With r2SCAN, we obtain for tetragonal InLa2Si2 (P4/mbm) an E_hull of 16 meV atom⁻¹, a cohesive energy (E_coh) of 4.67 eV/atom, a D(E_F) of 0.45 per eV per atom, an unrenormalized Sommerfeld coefficient γ_0 of 5.30 mJ/(mol K²) and a density of 5.82 g/cm³.

Calculations on monoclinic Ca3Pd4Sn2 (C2/m) with r2SCAN yield an E_hull of 48 meV atom⁻¹, a cohesive energy (E_coh) of 4.01 eV/atom, a D(E_F) of 0.39 per eV per atom, an unrenormalized Sommerfeld coefficient γ_0 of 8.37 mJ/(mol K²), a density of 6.38 g/cm³ and a formation energy per atom including spin-orbit coupling of -0.766 eV/atom.

Calculations on tetragonal CoP2RuSc (I-4m2) with r2SCAN yield an E_hull of 62 meV atom⁻¹, a cohesive energy (E_coh) of 5.33 eV/atom, a D(E_F) of 0.41 per eV per atom, an unrenormalized Sommerfeld coefficient γ_0 of 4.80 mJ/(mol K²) and a density of 6.52 g/cm³.

With r2SCAN+U, we obtain for monoclinic F12PaPu2 (C2/m) an E_hull of 21 meV atom⁻¹, a D(E_F) of 0.61 per eV per atom, an unrenormalized Sommerfeld coefficient γ_0 of 21.6 mJ/(mol K²), a density of 6.80 g/cm³ and a density of states at the Fermi energy including spin-orbit interaction of 0.57 per eV per atom.